DFT results

* DyCdGa [P-62m]: r²SCAN phonon energy at 50% accumulation of the 77 K electrical resistivity 12 meV
* LaAuAl3 [I4mm]: PBEsol+SOC phonon energy at 50% accumulation of the 77 K electrical resistivity 11 meV
* DyPtSi [Pnma]: r²SCAN phonon energy at 50% accumulation of the 77 K electrical resistivity 11 meV
* LaZn2Al2 [I4/mmm, #139]: r²SCAN phonon energy at 50% accumulation of the 77 K electrical resistivity 13 meV
* HfZrC2 [P4/mmm]: r²SCAN phonon energy at 50% accumulation of the 77 K electrical resistivity 18 meV
* Sc4RhPd3 [P4/mmm, #123]: r²SCAN phonon energy at 50% accumulation of the 77 K electrical resistivity 9.1 meV
* LaIr2GeSi [I4mm, #107]: r²SCAN phonon energy at 50% accumulation of the 77 K electrical resistivity 13 meV
* Y2Au [Pnma, #62]: PBEsol+SOC phonon energy at 50% accumulation of the 77 K electrical resistivity 9.2 meV
* Ca3Ni3Si2 [Pnma, #62]: GGA-PBEsol phonon energy at 50% accumulation of the 77 K electrical resistivity 16 meV
* CaLaSn2 [Amm2, #38]: PBEsol+SOC phonon energy at 50% accumulation of the 77 K electrical resistivity 11 meV
* V2Mo5 [C2/m, #12]: r²SCAN phonon energy at 50% accumulation of the 77 K electrical resistivity 24 meV
* WPt2 [Immm]: PBEsol+SOC phonon energy at 50% accumulation of the 77 K electrical resistivity 15 meV